First-principles data

Calculations on Mg2C [Fm-3m] (temperature: 300) with HSE yield a HSE06 κph(300 K) along the crystallographic c axis from the Peierls–Boltzmann equation of 31.49 W m-1 K-1.

Calculations on Ge4Te3Se [R3m] with HSE06 with spin–orbit coupling yield a Seebeck coefficient S of the undoped material at 300 K of 201 μV K⁻¹, a Seebeck coefficient S of the undoped material at 600 K of 151 μV K⁻¹ and a Seebeck coefficient S of the undoped material at 900 K of 127 μV K⁻¹.